Simulation summary

According to mBEEF, Fe2TeSeS2 in Pm has a cell volume V of 97.10 Å³, a number of atoms in the cell of 6 and a volume per atom of 16.18 Å³.
At the DFT-r2SCAN level, SrLaAg2Si2 in Pmma shows a unit cell volume of 292.3 Å³, a number of formula units Z of 2 and a volume per atom of 24.35 Å³.
According to DFT (LDA), GaAl2N2Sb in P3m1 has a cell volume (6 atoms) of 90.08 Å³.
According to SCAN, wurtzite AlAs has a cell volume V of 91.41 Å³ and a number of formula units Z of 2.